DFT results

* otavite (CdCO3) (R-3c): PBEsol volume of the conventional unit cell (hexagonal axes) 344.7 Å³, number of atoms in the cell 30
* Sn₂TeSe₄S₂ (C2): PBEsol+D3(BJ) volume of the conventional unit cell (18 atoms) 420.6 Å³, volume per atom 23.36 Å³
* RbCeZn2Br8 (R-3): r2SCAN+U volume of the conventional unit cell (hexagonal axes, Z = 3) 1219 Å³
* AuIn2 (Fm-3m): MS1 volume of the conventional unit cell (Z = 4) 279.3 Å³
* Sr₂Li₂HfSe₅ (C2/m): r²SCAN volume of the conventional unit cell 490.4 Å³, number of atoms in the cell 20
* MgZn2Ge3As6 (C2): PBEsol volume of the conventional unit cell (24 atoms) 554.4 Å³
* RuRh₂Al₃ (P4/mmm): PET-OMat-S (machine-learned potential) volume of the conventional unit cell 81.03 Å³, number of formula units Z 1
* nickel disilicide (NiSi₂) (Fm-3m): PBE volume of the conventional unit cell 162.5 Å³, number of atoms in the cell 12
* RbAgSiBr₆ (P312): HSE06 volume of the conventional unit cell 320.5 Å³, number of atoms in the cell 9
* RbBi₂ (I4₁/amd): PET-MAD-S 1.6 (machine-learned potential) (remark: doubtful) volume of the conventional unit cell (Z = 4) 443.4 Å³
* KCoCl₃ (Pnma): r2SCAN+U+rVV10 volume of the conventional unit cell (20 atoms) 451.0 Å³, volume per atom 22.55 Å³
* GeSi₇ (Cm): r²SCAN volume of the conventional unit cell (16 atoms) 327.1 Å³, volume per atom 20.44 Å³